First-principles data

* pyrite-type NiAs2: SevenNet-0 (machine-learned potential) unit cell volume (Z = 4) 194.2 Å³
* Ba2ZnO3 (space group C2/c): r²SCAN volume of the unit cell 835.7 Å³, number of atoms in the cell 48
* cadmium zinc sulfide (CdZn5S6) (space group P-4m2, no. 115): PET-OMat-S (machine-learned potential) conventional cell volume 253.3 Å³, number of atoms in the cell 12
* silver potassium rubidium fluoride (AgK2Rb2F5) (space group C2/m, no. 12): PBEsol unit-cell volume 378.5 Å³, number of atoms in the cell 20
* tantalum scandium sulfide (TaScS2) (space group P-6m2, no. 187): PET-OMAD-S (machine-learned potential) unit-cell volume 77.17 Å³, number of atoms in the cell 4
* SnGe4S5 (space group C2/m, no. 12): PBEsol volume of the unit cell 398.4 Å³, number of formula units Z 2
* radium tin selenide (RaSnSe2) (space group Cm, no. 8): vdW-DF-cx unit cell volume (Z = 2) 255.2 Å³
* α-BeSO4: PBE+D3(BJ) unit cell volume (12 atoms) 139.5 Å³, volume per atom 11.62 Å³
* magnesium cadmium zinc oxide (Mg2CdZn2O5) (space group I-4m2, no. 119): MACE-MPA-0 (machine-learned potential) cell volume V 262.7 Å³, number of formula units Z 2
* intermetallic Rh5Al3 (space group Cmmm, no. 65): CHGNet 0.3.0 (machine-learned potential) cell volume V 222.8 Å³, number of formula units Z 2, volume per atom 13.93 Å³
* Pb4SiGe3 (space group R3m, no. 160): r²SCAN volume of the unit cell (hexagonal axes) 724.8 Å³, number of atoms in the cell 24, volume per atom 30.20 Å³
* zircon-type HfSiO4: r²SCAN volume of the unit cell 256.4 Å³, number of atoms in the cell 24, volume per atom 10.68 Å³
* V3Zn2Pb2AgO12 (space group I4_1/acd, no. 142): r2SCAN+U cell volume (160 atoms) 2072 Å³, volume per atom 12.95 Å³
* rhodium bromide (RhBr3) (space group C2/m, no. 12): rVV10 unit-cell volume 425.0 Å³, number of formula units Z 4
* Sn2GeSi (space group P-6m2, no. 187): PBEsol cell volume V 221.5 Å³, number of atoms in the cell 8
* intermetallic Ni2Cu2InBi (space group P-6m2, no. 187): HSE06 conventional cell volume 91.36 Å³, number of atoms in the cell 6, volume per atom 15.23 Å³
* Fe2Sr3O4I2 (space group I4/mmm, no. 139): HSEsol unit-cell volume 425.2 Å³, number of atoms in the cell 22
* tantalum selenide (Ta2Se3) (space group P2_1/m, no. 11): PBEsol unit cell volume (10 atoms) 193.6 Å³
* Lu2Ge2O7 (space group Pnma, no. 62): r²SCAN unit cell volume 569.4 Å³, number of formula units Z 4, volume per atom 12.94 Å³
* actinium vanadium rhenium oxide (Ac2VReO6) (space group Fm-3m, no. 225): r²SCAN unit-cell volume (40 atoms) 519.2 Å³
* intermetallic Pd2AuCu4 (space group Cmcm, no. 63): PBEsol (remark: doubtful: it relaxed to a cell whose proportions differ from the given one's by over 8%) volume of the unit cell 366.2 Å³, number of atoms in the cell 28
* Ti3CN2 (space group Immm, no. 71): PET-OMAD-S (machine-learned potential) unit cell volume (Z = 2) 113.5 Å³
* barium rhenium nitride (Ba3ReN3) (space group P6_3/m, no. 176): r2SCAN+rVV10 unit cell volume 327.5 Å³, number of atoms in the cell 14
* La8As2PNS3 (space group C2/m): PBEsol volume of the conventional unit cell (Z = 2) 809.8 Å³
* Ag4SbAs3Se4 (space group Pm): r²SCAN unit cell volume (Z = 1) 318.8 Å³
* Bi2O2S (space group I4/mmm, no. 139): PBE+D3(BJ) unit cell volume 179.0 Å³, number of formula units Z 2
* Cs2BiCu3S4 (space group C2/m): r2SCANh conventional cell volume (Z = 2) 524.8 Å³
* Cd2Mg2Te3S (space group Cm, no. 8): PBEsol cell volume 492.1 Å³, number of formula units Z 2
* ScMgTl (space group Cmmm): r²SCAN volume of the conventional unit cell (12 atoms) 269.6 Å³, volume per atom 22.47 Å³
* tungsten phosphide (W2P3) (space group C2/m, no. 12): HSE06 volume of the unit cell 305.0 Å³, number of formula units Z 4, volume per atom 15.25 Å³
* Y2MgGeO6 (space group R-3, no. 148): SevenNet-0 (machine-learned potential) unit cell volume (hexagonal axes) 342.5 Å³, number of atoms in the cell 30
* SnPbZnMgTe4 (space group P2/m, no. 10): PET-OMAD-S (machine-learned potential) volume of the unit cell 224.1 Å³, number of formula units Z 1